Q: What does DFT-HSE06 give for Pt5Cu4 (I4/mmm)?
A: The unit-cell volume is 250.1 Å³ and the number of formula units Z is 2.

Q: What does DFT-PBEsol give for anti-K2NiF4-type Ca4Sb2O?
A: The unit-cell volume is 346.8 Å³ and the number of formula units Z is 2.

Task: estimate the LAK result for LaYAl2O6 (R32).
Answer: unit-cell volume (hexagonal axes) 322.6 Å³, number of formula units Z 3 and volume per atom 10.75 Å³

Task: estimate the DFT-r2SCAN result for CaPr2YZn2 (P2_1/m).
Answer: unit-cell volume 340.0 Å³ and number of atoms in the cell 12